Q: What does MVS give for MgPd2Cu in Fm-3m?
A: The electronic density of states near the Fermi level (within about 0.2 eV) is 0.169 states/eV per atom and the mean Fermi speed is 10.29 10⁵ m/s.

Q: What does DFT (LDA) give for D022 VAl3 in I4/mmm?
A: The electronic density of states near the Fermi level (within about 0.2 eV) is 0.250 states/eV per atom and the mean Fermi speed is 2.017 10⁵ m/s.